Computed values

InGaAsSb in No. 8 by PET-MAD-S 1.6+D3(BJ) (machine-learned potential) → unit cell volume (16 atoms) 450.9 Å³
BaCaTe2 in No. 123 by HSE06 → unit cell volume 154.4 Å³, number of formula units Z 1
ReSTe in No. 187 by rev-vdW-DF2 → unit cell volume 126.5 Å³, number of atoms in the cell 6
SrPtGe3 in No. 107 by PET-OMat-S (machine-learned potential) → unit cell volume 211.5 Å³, number of atoms in the cell 10, volume per atom 21.15 Å³
Pt5Ge2 in C2/c by r2SCAN → unit cell volume (28 atoms) 454.0 Å³
PdSnSe2 in R-3m by PBEsol → unit cell volume (hexagonal axes, Z = 3) 249.3 Å³
PbGeS2 in No. 31 by r²SCAN+rVV10 → unit cell volume (8 atoms) 187.9 Å³
zinc-blende AlAs in F-43m by r2SCAN → unit cell volume (Z = 4) 183.5 Å³